Task: estimate the r2SCAN with HSE06 band edges result for potassium on the cadmium site in rhombohedral K2Cd(SeO3)2 in R-3m, rhombohedral (growth conditions most conducive to defect formation) (remark: further charges may be stable).
Answer: midgap formation energy 0.19 eV

Q: What does PBEsol give for a neutral Zn-on-Au antisite in Nb4AuZnC2 in P-6m2 (32-atom cell, from the pure elements)?
A: The E_f is 0.21 eV.

Q: What does r2SCAN+U give for orthorhombic MgAlVO4 in Imma, orthorhombic?
A: The mean atomic volume is 9.9 Å³ per atom.

Q: What does r²SCAN give for trigonal Cs3KHg2F8 in P-3m1, trigonal?
A: The mean atomic volume is 22.6 Å³ per atom.

Q: What does r2SCAN+rVV10 with HSE06 band edges give for the MgB9N(0001)/CdTe(111)B heterojunction?
A: The band offset VBM(MgB9N) − VBM(CdTe) is 0.08 eV and the band offset CBM(MgB9N) − CBM(CdTe) is 1.14 eV.

Q: What does HSE06 with spin–orbit coupling give for tetragonal CuIn2PSe2 in I-4m2, tetragonal?
A: The intrinsic carrier concentration at 600 K is 7.6e+15 per cm³ and the intrinsic carrier concentration at 900 K is 1.9e+17 per cm³.

Task: estimate the r2SCAN+rVV10 result for P63/mmc MnBi(10-10) on Fm-3m LaP(100).
Answer: d_min (film–substrate) 2.70 Å and interface dipole barrier 0.92 eV

Task: estimate the r²SCAN result for CoPdSi2 in Pmc21.
Answer: density ρ 7.061 g/cm^3, avg. NN distance rNN 2.299 Å, lattice parameter a 3.246 Å, cell length b 6.019 Å, c lattice constant 5.333 Å and average nearest-neighbor distance at the 10-coordinate Co site 2.503 Å